La3NbN4 (Pmn21)
functional: r2SCAN meta-GGA
electrons per atom (filled shells, N 2p): 4.0
band centre from the Fermi level (filled shells, N 2p): -3.96 eV

ZrNiAs (P63/mmc)
functional: r2SCAN meta-GGA
states at the Fermi level: 0.68 per eV per atom

intermetallic Mg₅AgGa₂ (#55)
functional: r2SCAN meta-GGA
nearest neighbours (Mg–Ag): 2.78 Å
nearest neighbours (Mg–Ga): 2.87 Å

yttrium silver aluminum silicide Y₃AgAl₃Si₂ (#189)
functional: r2SCAN meta-GGA
absorption of a small sphere in water (400 to 700 nm): 12 μm²/μm³
absorption of a small sphere in water (700 to 1350 nm): 4.0 μm²/μm³

MoO3 (Pna21), interstitial Cu
functional: HSE06 hybrid DFT
remark: further charges may be stable
transition level above valence band (+3/+2): 1.27 eV
transition level below conduction band (+3/+2): 1.81 eV
transition level above valence band (+2/+1): 2.24 eV
transition level below conduction band (+2/+1): 0.84 eV

NbCu₃SeS₃ (#160), free carriers (electrons)
functional: HSE06 + spin-orbit coupling
highest power factor over relaxation time (300 K): 14 ×10¹⁰ W/(m K² s)
highest power factor over relaxation time (600 K): 34 ×10¹⁰ W/(m K² s)
highest power factor over relaxation time (900 K): 44 ×10¹⁰ W/(m K² s)

sodium cadmium oxide Na₁₄Cd₂O₉ (#147), cobalt incorporated on the cadmium sublattice
functional: r²SCAN with HSE06 band edges
unpaired electrons (charge +2): 5
unpaired electrons (charge +1): 4
unpaired electrons (charge 0): 3

zinc selenogallate (#111), T = 300 K
functional: r2SCAN meta-GGA
lattice thermal conductivity: 10 W/(m K)
isotopically pure lattice thermal conductivity: 11 W/(m K)
lattice thermal conductivity in 100 nm grains: 5.4 W/(m K)
lattice thermal diffusivity: 6.2 mm²/s
isochoric heat capacity: 1.63 MJ/(m³ K)
heat capacity weighted anharmonic linewidth percent of frequency: 0.65

ordered Sc₀.₇₅In₀.₂₅N (#123), +0.5% uniaxial deformation along [001]
functional: PBEsol on HSE06 bands + spin-orbit coupling
electron mobility at 300 K (mean over directions): 379.4 cm²/(V s)
electron mobility at 300 K (across the stress, on average): 569.1 cm²/(V s)

barium strontium sulfide Ba₂SrS₃ (#71)
functional: RPA@r²SCAN
energy of formation: -2.51 eV/atom

cesium barium calcium iodide Cs₆Ba₂CaI₁₂ (#148)
functional: r2SCAN meta-GGA
calculated least direct gap: 4.28 eV

Cs3Hg2NiF9 (P-3m1)
functional: r²SCAN+U
electron mass (in the ab plane): 0.43 m_e
electron mass (along c): 0.50 m_e

intermetallic Ta₂Ni₃Al (#194)
functional: r2SCAN meta-GGA
site moments (Ta): 0.45 μB
site moments (Ni): 0.39 μB

Zr₂At₃Br₃ (#189)
functional: r²SCAN shifted to the HSE06 gap + spin-orbit coupling
refractive index at 589 nm (across c): 2.49
refractive index at 589 nm (along c): 1.65

Al₂Mg₂Te₂S₃ (#164), T = 300 K
functional: r²SCAN+rVV10
frequency below which heat is carried (50%): 66 cm-1
frequency below which heat is carried (90%): 126 cm-1

intermetallic Ca₂Ag₉In (#166)
functional: r2SCAN meta-GGA
resistivity times mean free path along worst axis: 17.4 ×10⁻¹⁶ Ω m²

magnesium titanium nitride Mg₄TiN₄ (#2), T = 600 K
functional: r2SCAN meta-GGA
frequency below which heat is carried (50%): 106 cm-1
frequency below which heat is carried (90%): 271 cm-1

intermetallic La₅FePb₃ (#193)
functional: r2SCAN meta-GGA
sizes of spin moments (with spin-orbit coupling, La): 0.14 μB
sizes of spin moments (with spin-orbit coupling, Fe): 2.50 μB
net spin moment (with spin-orbit coupling): 1.02 μB per formula unit

zirconium tin fluoride ZrSnF₆ (#13)
functional: r²SCAN+rVV10
net moment: 0.00 μB/atom

potassium telluride K₅Te₃ (#87), hole-type charge carriers
functional: HSE06 + spin-orbit coupling
remark: The holes are so heavy that they may hop rather than move in bands, which the calculation assumes
highest power factor over relaxation time (300 K): 5.1 ×10¹⁰ W/(m K² s)
highest power factor over relaxation time (600 K): 5.8 ×10¹⁰ W/(m K² s)
highest power factor over relaxation time (900 K): 6.0 ×10¹⁰ W/(m K² s)

Sr4Ir2Ga3 (C2/m)
functional: r2SCAN meta-GGA
permittivity at 633 nm (ε1): -4.0
permittivity at 633 nm (ε2): 12

BaAg2SiTe2Se2 (C2)
functional: r²SCAN+rVV10
remark: without LO-TO splitting
top optical phonon: 409 cm-1

YPt4ZnAl2 (R-3m)
functional: r2SCAN meta-GGA
permittivity at 633 nm (ε1): -12
permittivity at 633 nm (ε2): 22

perovskite CaZrS3 (Pnma), interstitial Zr
functional: r²SCAN with HSE06 band edges
remark: further charges may be stable
zero phonon line (hole capture at charge +3): 1.45 eV
relaxation energy (hole capture at charge +3): 0.46 eV
mean phonon energy (hole capture at charge +3): 33 meV
lower bound on the Huang Rhys factor (hole capture at charge +3): 13.9
classical barrier to nonradiative capture (hole capture at charge +3): 0.53 eV
emission peak if radiative (hole capture at charge +3): 0.99 eV